Simulation summary

Sr10Ni5O19 (space group Immm, orthorhombic)
functional: r²SCAN
remark: the magnetic order is undecided
net magnetization: 0.1 μB/atom